Simulation summary

Calculations on Ge3Nd2Zn5 in Amm2 with DFT-r2SCAN yield a unit-cell volume (Z = 2) of 376.4 Å³ and a volume per atom of 18.82 Å³.